Simulation summary

Al3CoNb2 (P63/mmc)
functional: r2SCAN meta-GGA
shear modulus: 102 GPa
Young's modulus: 253 GPa

NiMg2O3 (C2/m)
functional: r2SCAN+U
shear modulus: 126 GPa
Young's modulus: 307 GPa
Poisson ratio: 0.22
density: 4.66 g/cm³
hydrostatic bulk modulus: 181 GPa
universal anisotropy index: 0.02

WHfBaN4 (P21/m)
functional: r2SCAN meta-GGA
shear modulus: 21.2 GPa
Young's modulus: 58.4 GPa
Poisson ratio: 0.37
density: 7.81 g/cm³
hydrostatic bulk modulus: 73.2 GPa
universal anisotropy index: 19

LiSiB (F-43m)
functional: r2SCAN meta-GGA
shear modulus: 143 GPa
Young's modulus: 308 GPa

Ni2CoSb3 (R-3c)
functional: DFT-LDA
shear modulus: 68 GPa
Young's modulus: 176 GPa

G-phase Fe16Nb6Si7
functional: r2SCAN meta-GGA
shear modulus: 87.5 GPa
Young's modulus: 226 GPa
Poisson ratio: 0.29
density: 7.43 g/cm³
hydrostatic bulk modulus: 181 GPa
universal anisotropy index: 0.05

RuCuO3 (Im-3)
functional: r2SCAN meta-GGA
shear modulus: 90.5 GPa
Young's modulus: 242 GPa
Poisson ratio: 0.33
density: 7.05 g/cm³
hydrostatic bulk modulus: 243 GPa
universal anisotropy index: 0.50

Co3MnGe2 (P-3m1)
functional: r2SCAN meta-GGA
shear modulus: 66 GPa

Ga3CuMg3 (C2/m)
functional: r2SCAN meta-GGA
shear modulus: 28.5 GPa
Young's modulus: 74.5 GPa
Poisson ratio: 0.31
density: 4.50 g/cm³
hydrostatic bulk modulus: 63.4 GPa
universal anisotropy index: 0.30

C6H11ClNO2Rh (P-1)
functional: r2SCAN+rVV10
shear modulus: 3.5 GPa
Young's modulus: 9.4 GPa
Poisson ratio: 0.35
density: 1.94 g/cm³
hydrostatic bulk modulus: 10.0 GPa
universal anisotropy index: 8.3

BiDyBa2O6 (Fm-3m)
functional: r2SCAN meta-GGA
shear modulus: 77.1 GPa
Young's modulus: 193 GPa
Poisson ratio: 0.25
density: 7.74 g/cm³
hydrostatic bulk modulus: 131 GPa
universal anisotropy index: 0.21

AgYTe2 (C2/m)
functional: r2SCAN+rVV10
shear modulus: 17 GPa
Young's modulus: 45 GPa

Cu2NiSr (R3m)
functional: r2SCAN meta-GGA
shear modulus: 29.7 GPa
Young's modulus: 77.7 GPa
Poisson ratio: 0.31
density: 5.96 g/cm³
hydrostatic bulk modulus: 65.7 GPa
universal anisotropy index: 3.6

Be2TaC2 (P-3m1)
functional: r2SCAN meta-GGA
shear modulus: 240 GPa
Young's modulus: 553 GPa

Bi3Ca4Sr2F2 (I4/mmm)
functional: r2SCAN+rVV10
shear modulus: 25.7 GPa
Young's modulus: 64.0 GPa
Poisson ratio: 0.25
density: 5.43 g/cm³
hydrostatic bulk modulus: 42.0 GPa
universal anisotropy index: 0.21

Sn2InLa9 (P4/mmm)
functional: r2SCAN meta-GGA
shear modulus: 24.5 GPa
Young's modulus: 60.9 GPa
Poisson ratio: 0.24
density: 6.84 g/cm³
hydrostatic bulk modulus: 39.4 GPa
universal anisotropy index: 0.30